Calculated properties

Compound & Symmetry & Case & Functional & Remark & Result \\
\hline
tetragonal ordered Mg$_{0.5}$Zn$_{0.5}$Se & I-42d & Tb substituting for Zn (Tb$_\text{Zn}$), at the chemical potential limit most favorable to the defect & r²SCAN+rVV10 with HSE06 band edges & further charges may be stable & formation energy in the +1 charge state with the Fermi level at the valence band maximum -0.52 eV; formation energy in the -1 charge state with the Fermi level at the valence band maximum 5.33 eV \\
trigonal Co$_{2}$NiCu$_{3}$ & P3m1 & Ga substituting for Ni (Ga$_\text{Ni}$) (next to 6 Cu and 6 Ni), 25% Ga doping & PBEsol & - & cell parameter a 2.487 Å; unit-cell edge length c 24.73 Å; average of the 12 shortest interatomic distances from the doping site 2.557 Å; change in cell volume per atom 1.808 % \\
Pd5InSn & P4/mmm & - & r2SCAN & - & Pd-4d N(E$_{F}$) per eV per Pd atom 0.16; In-5s N(E$_{F}$) per eV per In atom 0.14; In-5p N(E$_{F}$) per eV per In atom 0.18; Sn-5s N(E$_{F}$) per eV per Sn atom 0.044; Sn-5p N(E$_{F}$) per eV per Sn atom 0.40 \\
tetragonal Cs$_{2}$UIBr$_{5}$ & I4mm & - & r²SCAN+U & - & saturation magnetization 0.063 T \\
β-Si$_{3}$N$_{4}$ & P6$_{3}$/m & B substituting for N (B$_\text{N}$), 2c site (1/3, 2/3, 0.25), most favorable growth conditions for the defect & r²SCAN with HSE06 band edges & - & formation energy ΔE$_{f}$ with the Fermi level at the center of the bandgap 2.97 eV \\
monoclinic Cu$_{2}$MgSiSe$_{2}$S$_{2}$(001) surface & C2 & half a layer of Mg termination above Se, from the bulk band edges & HSE06 & - & surface electron affinity 3.18 eV \\
KSr3BiO6 & R-3c & - & r2SCAN & - & E above hull 1 meV per atom; cohesive energy of the solid 4.60 eV atom⁻¹; calculated density 5.72 g/cm^3; SOC-corrected formation energy -2.232 eV atom⁻¹ \\
orthorhombic Y$_{12}$Fe$_{5}$Pb & Immm & - & LDA & - & shear modulus 32 GPa; modulus of elasticity in tension 83 GPa \\
trigonal TbPuPBr$_{2}$ & P3m1 & - & r²SCAN+rVV10 & - & Pu site magnetic moment without 4f moments 4.92 μ_B; P site magnetic moment without 4f moments -0.06 μ_B \\
rhombohedral NiCu$_{4}$ & R-3m & - & r2SCAN & - & σ$_{abs}$/V for a small spherical nanoparticle in water at λ = 400–700 nm 22 μm²/μm³; σ$_{abs}$/V for a small spherical nanoparticle in water at λ = 700–1350 nm 3.5 μm²/μm³ \\
cubic Ba$_{4}$CaSn$_{3}$O$_{12}$ & Im-3m & - & r2SCAN & - & elastic tensor component C$_{11}$ 236 GPa; elastic tensor component C$_{12}$ 66.6 GPa; elastic tensor component C$_{44}$ 51.4 GPa \\
hexagonal BaGa(BO$_{3}$)F$_{2}$ & P6$_{3}$/m & - & r2SCAN & - & magnitude of the Ga quadrupole coupling constant 24.3 MHz; highest pure quadrupole resonance frequency of gallium 12.1 MHz; electric field gradient V$_{zz}$ at B 2.58 ×10²¹ V/m²; EFG asymmetry (B) 0.00; magnitude of the B quadrupole coupling constant 2.53 MHz; highest pure quadrupole resonance frequency of boron 1.27 MHz \\